First-principles data

Calculations on NdC6N9 (Cmcm) with r2SCAN (remark: 4f levels left out) yield a convex hull distance ΔE$_{hull}$ of 279 meV per atom and a ρ of 2.43 g/cm³.

With r2SCAN+U, we obtain for Li4MnFe3O8 (C2/m) an average volume per atom of 9.1 A^3/atom.

With PET-OMat-S (machine-learned potential), we obtain for rhombohedral Hg$_{3}$BeS$_{2}$Te$_{2}$ (R3m) (remark: without LO-TO splitting) a highest Γ-point phonon frequency of 564 1/cm.

Calculations on perovskite GaHoO$_{3}$ (evaluated at temperature T = 300 K) with r2SCAN yield a lattice thermal conductivity (κ$_{l}$) along [100] of 6.7 W m-1 K-1, a κ$_{ph}$ ∥ b of 7.0 W m-1 K-1 and a lattice thermal conductivity κ$_{l}$ in the c direction of 7.2 W m-1 K-1.

Calculations on rhombohedral In$_{2}$YRbF$_{6}$ (R3) (at 1.5 GPa) with r2SCAN (remark: without LO-TO splitting) yield a highest Γ-point phonon frequency of 454 1/cm.

With r2SCAN, we obtain for trigonal IrYLaO$_{6}$ (P$\bar{3}$1c) a number of electrons in occupied 5d states per La atom of 1.0, a centroid of the occupied La 5d PDOS (E$_{VBM}$ = 0) of -3.12 eV, a number of electrons in occupied 4f states per La atom of 0.2, a centroid of the occupied La 4f PDOS (E$_{VBM}$ = 0) of -2.08 eV, a number of electrons in occupied 4d states per Y atom of 1.1 and a centroid of the occupied Y 4d PDOS (E$_{VBM}$ = 0) of -3.19 eV.

Calculations on orthorhombic AgMgCsS$_{2}$ (Cmme) with AM05 yield a bulk modulus B$_{0}$ of 22 GPa.

Calculations on rhombohedral Cu$_{2}$MgBa (R$\bar{3}$m) with r2SCAN yield an average volume per atom of 24.8 A^3/atom.